hexagonal LaGa2(10-11)/rhombohedral Ba2BiSbO6(11-20) stack / r2SCAN+rVV10 with HSE06 band edges (remark: this method failed a lab check: a barrier's change between two metals on one substrate) / n-type Schottky barrier height 1.29 eV / p-type Schottky barrier height 1.41 eV
CaAgO2 in Cmmm / DFT (r2SCAN) / product of resistivity and electron mean free path along the least favourable axis 54.8 ×10⁻¹⁶ Ω m²
Ba3NiRuIrO9 in P-3m1 / r2SCAN+U / total magnetic moment per atom 0.07 μB per atom
orthorhombic Si2ON2 in Cmc21, W atom occupying a Si lattice site / r2SCAN with HSE06 band edges / (+/0) level relative to the valence band maximum 3.10 eV / (+/0) level's depth below the conduction band minimum 3.51 eV / (0/−) level relative to the valence band maximum 4.77 eV / (0/−) level's depth below the conduction band minimum 1.84 eV / (−/2−) level relative to the valence band maximum 5.09 eV / (−/2−) level's depth below the conduction band minimum 1.52 eV
orthorhombic BaSrMnS3 in Pnma / r2SCAN+rVV10 / root-mean-square displacement of Ba along one axis at 298 K 0.096 angstrom / root-mean-square displacement of Sr along one axis at 298 K 0.097 angstrom / root-mean-square displacement of Mn along one axis at 298 K 0.095 angstrom / root-mean-square displacement of S along one axis at 298 K 0.098 angstrom
orthorhombic Co5Ir in Cmmm / DFT (r2SCAN) / shear modulus G 100 GPa / Young modulus 259 GPa / Poisson ratio (ν) 0.29 / crystallographic density Dx 11.6 g/cc / bulk modulus B 209 GPa / A^U 1.5
Ti5Ge2.25Si0.75 in P63/mcm, random substitutional alloy / DFT (r2SCAN) / ΔHf -0.76 eV per atom
hexagonal Zr5Sn3 in P63/mcm, (0001) facet / DFT-PBEsol / work function 3.39 eV
melt-quenched amorphous Ge36Si27Te37 (at.%) / r2SCAN+rVV10 (remark: a learned potential made the glass; this method failed its lab check; its conductivities tend to be low) / Allen–Feldman (AF) thermal conductivity at T = 300 K 0.181 W/m-K / coefficient of thermal diffusivity at 300 K 0.134 mm²/s
Zr3Co2Ga4 in C2/m, (010) surface, 8.1 Å film / BEEF-vdW / work function 4.34 eV
orthorhombic MnO2 in Pbcn / r2SCAN+U / shear modulus G 145 GPa / Young modulus 359 GPa / Poisson ratio (ν) 0.24 / crystallographic density Dx 5.28 g/cc / bulk modulus B 227 GPa / A^U 0.48 [measured: MnO2 (pyrolusite, P42/mnm): density 5.06 g/cm³ (single crystal), bulk modulus 260 GPa (isothermal)]
orthorhombic Co2Pt in Pnma / SevenNet-0 (machine-learned potential) / ΔHf -0.06 eV per atom
NaTl2PSe4 in I-42m / r2SCAN+rVV10 / electron effective mass mn* (density of states) 0.94 mₑ / CB effective density of states at 300 K 2.3e+19 cm^-3 / energy difference between the first and second conduction bands 0.51 eV / effective mass of a hole (m*h) 0.73 mₑ / mdh* 1.2 mₑ / VB effective density of states at 300 K 3.3e+19 cm^-3
CuAu-ordered Ga2SbAs in P-4m2 / r2SCAN+rVV10 / total magnetic moment per atom 0.00 μB per atom
amorphous Al54La46 oxynitride with 14% N / r2SCAN+rVV10 (remark: a learned potential made the glass; this method failed its lab check; its conductivities tend to be low) / Allen–Feldman (AF) thermal conductivity at T = 300 K 0.776 W/m-K / coefficient of thermal diffusivity at 300 K 0.365 mm²/s
Mg2TaWO6 in R3 / r2SCAN+U / ratio of bulk modulus to shear modulus 2.10 / vl 6.32 km/s / shear-wave speed cs 3.41 km/s / Debye velocity 3.81 km/s / T_Debye 508 K / amorphous limit of the lattice thermal conductivity 1.5 W/m-K
wurtzite-stannite Cu2ZnGeS4 / DFT (r2SCAN) / mean phonon frequency ⟨ω⟩ for Cu atoms 121 cm⁻¹ / mean phonon frequency ⟨ω⟩ for Zn atoms 144 cm⁻¹ / mean phonon frequency ⟨ω⟩ for Ge atoms 204 cm⁻¹ / mean phonon frequency ⟨ω⟩ for S atoms 278 cm⁻¹
tetragonal ZrIr4Zn2Ge in P4/mmm / DFT (r2SCAN) / density of states at the Fermi level 0.24 per eV per atom
MnNi4Au in F-43m / DFT (r2SCAN) / magnetization 0.99 T / DOS spin polarization at EF -63 %
hexagonal MgIrGe in P-62m, Al atom occupying a Ge lattice site (next to 3 Ir and 6 Mg), substitution level 1/9 / hybrid DFT (HSE06) (remark: doubtful: it includes the strain energy of another functional's geometry) / ΔE_sub 0.14 eV
orthorhombic K2Cu2SeS in Amm2 / r2SCAN+rVV10 / electron effective mass along [100] 0.16 mₑ / electron effective mass along [001] 1.2 mₑ / b-axis electron effective mass 1.5 mₑ
delafossite AgInO2 in R-3m, Cr atom occupying an Ag lattice site, Cr doping level: 25% / LDA+U (remark: doubtful: the moment doesn't fit the electron count, so bands are partly filled on this k-mesh) / total spin moment per cell 4.815 Bohr magnetons / largest on-site spin moment 4.220 Bohr magnetons
rhombohedral YNb6Cl18 in R-3 / r2SCAN+rVV10 shifted to the HSE06 gap / absorption coefficient at 589 nm from direct transitions 3.1 per μm
Pb4GeTe5 in I4 / hybrid DFT (HSE06) / calculated band gap 1.21 eV
Ag2AuAl in P4/mmm / EAM (force field) (remark: doubtful: it relaxed to a cell whose proportions differ from the given one's by over 8%) / atomic volume 16.8 Å^3/atom
trigonal TlNiInF6 in P312 / DFT (r2SCAN) (remark: doubtful: two programs disagree under PBEsol) / electron effective mass 2.92 mₑ
LaFe4Si in Cmmm / DFT (r2SCAN) / density of states at the Fermi level 0.57 per eV per atom
monoclinic K5U2Cl12 in C2/m / r2SCAN+U / occupied Cl 3p band center relative to the Fermi level -3.52 eV
La2RuAuIn in P21/m / DFT (r2SCAN) / 5d-projected electron count per Au site in the occupied bands 9.6 / occupied Au 5d band center relative to the Fermi level -4.77 eV / 5s-projected electron count per In site in the occupied bands 1.2 / occupied In 5s band center relative to the Fermi level -5.53 eV / 5p-projected electron count per In site in the occupied bands 2.1 / occupied In 5p band center relative to the Fermi level -2.52 eV
ZrMo in P4/nmm / DFT (r2SCAN) / density of states at the Fermi level 0.90 per eV per atom
orthorhombic YMoB4 in Pbam, n-type conduction / HSE06 + SOC / 900 K Seebeck coefficient when doped to 1e+18 carriers per cubic centimeter -42 μV/K / 900 K Seebeck coefficient when doped to 1e+19 carriers per cubic centimeter -196 μV/K / 900 K Seebeck coefficient when doped to 1e+20 carriers per cubic centimeter -323 μV/K / 900 K Seebeck coefficient when doped to 1e+21 carriers per cubic centimeter -150 μV/K
tetragonal Pr2O2Te(103) with a tetragonal La2O2Te(103) overlayer / r2SCAN+rVV10 with HSE06 band edges (remark: 4f levels left out) / valence band discontinuity ΔEv (positive if higher in La2O2Te) 0.00521 eV / conduction band discontinuity ΔEc (positive if higher in La2O2Te) 0.375 eV